Computed values

PdTe2O5 in C2/c, Se dopant on a Te site, on 1 of 8 sublattice sites; r²SCAN; cell parameter a: 12.49 angstrom; b-axis lattice constant: 5.493 angstrom; length of lattice vector c: 7.542 angstrom; average distance from the impurity site to the 3 nearest atoms: 1.717 angstrom; relative variation of the volume per atom: -0.199 %
Ag2HgGeS4 in I-42m; r2SCAN + spin-orbit coupling (remark: The undoped crystal's own electrons and holes change the coefficient by 10 μV/K or more up to 10¹⁸ per cm³ at 600 K and up to 10¹⁹ at 900 K, and the second set's often at heavier doping and lower temperature too. Those values, of which some even have their sign reversed, hang on the gap, and on giving electrons and holes the same relaxation time. r2SCAN usually makes a gap too narrow. HSE06 gives these bands a gap of 1.22 eV); undoped a-axis Seebeck coefficient at room temperature: -703 uV/K; undoped a-axis Seebeck coefficient at 600 K: -326 uV/K; undoped a-axis Seebeck coefficient at 900 K: -214 uV/K; Sc (undoped, 300 K): -626 uV/K; Sc (undoped, 600 K): -330 uV/K; Sc (undoped, 900 K): -220 uV/K